First-principles data

| Compound | Space group | Theory | Remark | Result |
|---|---|---|---|---|
| Bi2AgO3F | No. 11 | r2SCAN+rVV10 | - | gap slope with pressure -42.6 meV/GPa; computed gap slope with log volume 2.52 eV; computed least direct gap slope with log volume 2.47 eV; hydrostatic bulk modulus 59.3 GPa |
| ReSrKH9 | No. 62 | r2SCAN | - | unscreened plasma energy of free electrons 1.00 eV; least unscreened plasma energy over polarisations 0.63 eV; lowest plasmon 0.51 eV; width of clear window above plasmon 0.00 eV; sunlight absorbed by an opaque piece 80 %; daylight through a 10 nm film 73 % |
| Ag2P2O7 | No. 15 | r2SCAN and HSE06 | - | static dielectric constant 7 |
| GaMn2C | No. 166 | r2SCAN | - | shear modulus 93 GPa; Young's modulus 234 GPa |
| ZnIr4Sr2Ge3 | No. 115 | r2SCAN | - | computed band gap with spin-orbit coupling 0.00 eV |
| amorphous Sm0.6Y0.4O1.5 on GaN | - | dielectric-dependent PBE0 | a learned potential made the glass; 4f levels left out | computed insulator gap 5.155 eV |
| IrRhY2 | No. 123 | r2SCAN | - | colour CIELAB (L*) 77; colour CIELAB (a*) 5; colour CIELAB (b*) 24; colour CIELAB (C*) 24 |
| SrHCl3 | No. 14 | HSE06 | - | computed least direct gap 6.97 eV; computed band gap with spin-orbit coupling 6.88 eV |